Within DFT (r2SCAN), cubic MgPd2Ag intermetallic (No. 225) is found to have a volume of the unit cell (16 atoms) of 253.4 Å³.
orthorhombic Ti3MoCN3 (No. 38) was studied in MACE-MPA-0 (machine-learned potential), where its unit cell volume (16 atoms) equals 156.2 Å³.
monoclinic NiPdGa2 intermetallic (No. 4) was studied in DFT (r2SCAN), where its cell volume (8 atoms) equals 108.5 Å³ and its volume per atom equals 13.56 Å³.
Within PBE+D3, LiNbO3-type zinc metagermanate is found to have a cell volume (hexagonal axes, Z = 6) of 299.3 Å³.